[DFT-HSE06] MgCdSn2P4 (I-4), (110) surface, ending in CdSnP2 over MgSnP2, from the bulk band edges: surface ionization energy = 5.82 eV
[r2SCAN+rVV10] Rb3NbBr6 (P21/c): formation energy relative to the convex hull = 44 meV per atom, cohesion energy = 3.42 eV per atom, D_calc = 3.84 g/cm3
[DFT-r2SCAN] Ba3Mg7Ag4 (#12): ρλ along the worst axis = 30.5 ×10⁻¹⁶ Ω m²
[r2SCAN+rVV10] C13H11Cl2CuN3OS (#2): electron effective mass = 13.00 m0
[DFT-r2SCAN] SrMg4Sn3 (P4/mmm): Bader volume averaged over Sr sites = 22.4 Å³, Bader volume averaged over Mg sites = 8.2 Å³, Bader volume averaged over Sn sites = 54.3 Å³
[DD-RSH-CAM] Ruddlesden-Popper Sr2HfO4 (#139), Li substitutional on Sr (remark: further charges may be stable; The perfect crystal gains by a distortion that a defect or a carrier set off in another calculation, so it is probably unstable at 0 K, and these numbers are for the undistorted form): trap level Et − Ev (−1/+1) = 2.02 eV, trap depth Ec − Et (−1/+1) = 4.69 eV
[DFT (LDA)] FeAl (#74), pressure: 4 GPa (remark: doubtful: the cells may differ in a second way, such as a distortion that only some of them made, so their differences needn't come from the stated change): magnetic moment per atom = 0.91 Bohr magnetons per atom
[DFT-r2SCAN] NiCr11S16 (#12): Bader volume averaged over Ni sites = 10.5 Å³, Bader volume averaged over Cr sites = 9.7 Å³, Bader volume averaged over S sites = 21.7 Å³
[r2SCAN+rVV10 shifted to the HSE06 gap] Cs3CeSb2Te6 (#12): static refractive index n(0) = 2.83, optical dielectric constant = 7.98, optical constant n at 589 nm = 3.21, long-wavelength birefringence = 0.263, birefringence at 589 nm = 0.440, direct absorption onset at α = 1 μm⁻¹ = 2.84 eV
[DFT-r2SCAN] Ca2Rh5Ga2Ge (#127): calcium electric field gradient (Vzz) = 3.45 ×10²¹ V/m², Ca-site field-gradient asymmetry parameter = 0.95, absolute value of the nuclear quadrupole coupling constant of calcium = 3.41 MHz, highest-frequency Ca NQR line = 0.658 MHz, gallium electric field gradient (Vzz) = 1.01 ×10²¹ V/m², Ga-site field-gradient asymmetry parameter = 0.17
[r2SCAN+rVV10] BaAg2MnV2O8 (#147): D_calc = 5.58 g/cm3, decomposition energy (negative if stable) = 55 meV per atom, cohesion energy = 5.43 eV per atom
[r2SCAN with HSE06 band edges] Cu2Ga2TeS3 (#5), Tm substitutional on Cu, at the allowed chemical potentials that minimize its formation energy (remark: further charges may be stable): formation energy with the Fermi level at midgap = 2.41 eV
[HSE06+SOC] KZn4P3 (#166): intrinsic Seebeck coefficient along the a axis at 600 K = -363 uV/K, intrinsic Seebeck coefficient along the a axis at 900 K = -272 uV/K, thermoelectric power of the undoped crystal parallel to the c axis at 600 K = -355 uV/K, thermoelectric power of the undoped crystal parallel to the c axis at 900 K = -354 uV/K
[BLYP] NaYbP2S6 (#2): magnetic moment per atom = 0.10 Bohr magnetons per atom
[DFT-HSE06] Ag2HgSI2 (Cmc21): computed minimum direct energy gap = 2.27 eV
[r2SCAN+rVV10] a-Al2O3-Ta2O5 (molar ratio 76:24) (remark: a learned potential made the glass): amorphous limit of thermal conductivity (Cahill–Pohl) at 300 K = 1.2 W m⁻¹ K⁻¹, Cahill–Pohl κ_min in the high-temperature limit = 1.4 W m⁻¹ K⁻¹, vL = 6.20 km s⁻¹, transverse speed of sound = 3.37 km s⁻¹
[DFT-r2SCAN] PrNi2Sb2 (I4/mmm): cell volume per atom = 20.2 Å^3/atom
[r2SCAN+SOC] ZrPdGe (#62) (remark: The undoped crystal's own electrons and holes change the coefficient by 10 μV/K or more up to 10²⁰ per cm³ at 300 K, up to 10²¹ at 600 K and up to 10²¹ at 900 K, and the second set's often at heavier doping and lower temperature too. Those values, of which some even have their sign reversed, hang on the overlap, and on giving electrons and holes the same relaxation time. HSE06 gives these bands no gap): undoped conductivity σ divided by scattering time τ at 300 K = 17 ×10¹⁸ per Ω m s, undoped conductivity σ divided by scattering time τ at 600 K = 21 ×10¹⁸ per Ω m s, undoped conductivity σ divided by scattering time τ at 900 K = 28 ×10¹⁸ per Ω m s
[DFT-HSE06] Fe2IrO6 (#136): max. abs. magnetic moment per Fe atom (within atomic spheres) = 3.93 μB, max. abs. magnetic moment per Ir atom (within atomic spheres) = 1.10 μB, max. abs. magnetic moment per O atom (within atomic spheres) = 0.14 μB
[DFT-r2SCAN] low-temperature orthorhombic La2CuO4: electron effective mass along [100] = 1.1 m0, electron m* (∥ c) = 1.1 m0
[DFT-r2SCAN] MgPuO4 (#14): electron effective mass = 3.90 m0
[DFT-PBEsol] Cd6MgZnS6Se2 (#42), +3.6% (010) biaxial strain, out-of-plane dimension fixed: electron effective mass = 0.11 m0
[DFT-r2SCAN] Li2ScNpSe4 (#10): electron effective mass = 0.48 m0
[r2SCAN+rVV10] P2S3 (Pmn21): computed minimum direct energy gap = 2.58 eV